Calculated properties

[GGA-PBEsol] Fe2Ir (Cmcm), (001) facet, 6.0 Å film (remark: not the ground state; doubtful): magnetization M = 1.1 μB per atom